Simulation summary

monoclinic MgSc2TaN4 [#10] by r2SCAN meta-GGA → absorption cross section per unit volume of a small sphere in water from 400 to 700 nm 6.6 μm²/μm³, absorption cross section per unit volume of a small sphere in water from 700 to 1350 nm 27 μm²/μm³
rhombohedral BiScS2 [#166] by r2SCAN meta-GGA → absorption cross section per unit volume of a small sphere in water from 400 to 700 nm 15 μm²/μm³, absorption cross section per unit volume of a small sphere in water from 700 to 1350 nm 14 μm²/μm³
Ta4ZnGe [P4/mcc] by r2SCAN meta-GGA → absorption cross section per unit volume of a small sphere in water from 400 to 700 nm 12 μm²/μm³, absorption cross section per unit volume of a small sphere in water from 700 to 1350 nm 4.6 μm²/μm³
tetragonal Ba2Zn4Ge3Bi [#115] by r2SCAN meta-GGA → absorption cross section per unit volume of a small sphere in water from 400 to 700 nm 12 μm²/μm³, absorption cross section per unit volume of a small sphere in water from 700 to 1350 nm 6.2 μm²/μm³
tetragonal Ca2Cu3GaGe4 [#115] by r2SCAN meta-GGA → absorption cross section per unit volume of a small sphere in water from 400 to 700 nm 14 μm²/μm³, absorption cross section per unit volume of a small sphere in water from 700 to 1350 nm 6.2 μm²/μm³
Sr4Pt9Al13 [P-6m2] by r2SCAN meta-GGA → absorption cross section per unit volume of a small sphere in water from 400 to 700 nm 27 μm²/μm³, absorption cross section per unit volume of a small sphere in water from 700 to 1350 nm 4.0 μm²/μm³
orthorhombic Nd3Ag4Sn4 [#71] by r2SCAN meta-GGA → absorption cross section per unit volume of a small sphere in water from 400 to 700 nm 12 μm²/μm³, absorption cross section per unit volume of a small sphere in water from 700 to 1350 nm 4.9 μm²/μm³
BaGaBi3 [Pmn21] by r2SCAN+rVV10 → absorption cross section per unit volume of a small sphere in water from 400 to 700 nm 15 μm²/μm³, absorption cross section per unit volume of a small sphere in water from 700 to 1350 nm 5.7 μm²/μm³
orthorhombic Sc2SnAs [#63] by r2SCAN meta-GGA → absorption cross section per unit volume of a small sphere in water from 400 to 700 nm 12 μm²/μm³, absorption cross section per unit volume of a small sphere in water from 700 to 1350 nm 5.4 μm²/μm³
IrGaAl4 [I41/amd] by r2SCAN meta-GGA → absorption cross section per unit volume of a small sphere in water from 400 to 700 nm 17 μm²/μm³, absorption cross section per unit volume of a small sphere in water from 700 to 1350 nm 6.1 μm²/μm³
orthorhombic Sr2Pt9Al16 [#71] by r2SCAN meta-GGA → absorption cross section per unit volume of a small sphere in water from 400 to 700 nm 22 μm²/μm³, absorption cross section per unit volume of a small sphere in water from 700 to 1350 nm 4.9 μm²/μm³
tetragonal Ti2RuPd [#123] by r2SCAN meta-GGA → absorption cross section per unit volume of a small sphere in water from 400 to 700 nm 11 μm²/μm³, absorption cross section per unit volume of a small sphere in water from 700 to 1350 nm 6.7 μm²/μm³
tetragonal Li2RhH4 [#139] by r2SCAN meta-GGA → absorption cross section per unit volume of a small sphere in water from 400 to 700 nm 45 μm²/μm³, absorption cross section per unit volume of a small sphere in water from 700 to 1350 nm 11 μm²/μm³
tetragonal SrGa3Al [#107] by r2SCAN meta-GGA → absorption cross section per unit volume of a small sphere in water from 400 to 700 nm 10 μm²/μm³, absorption cross section per unit volume of a small sphere in water from 700 to 1350 nm 4.4 μm²/μm³
monoclinic MgGa5 [#8] by r2SCAN meta-GGA → absorption cross section per unit volume of a small sphere in water from 400 to 700 nm 3.0 μm²/μm³, absorption cross section per unit volume of a small sphere in water from 700 to 1350 nm 0.90 μm²/μm³
ZrTcSb [I4/mmm] by r2SCAN meta-GGA → absorption cross section per unit volume of a small sphere in water from 400 to 700 nm 9.9 μm²/μm³, absorption cross section per unit volume of a small sphere in water from 700 to 1350 nm 6.2 μm²/μm³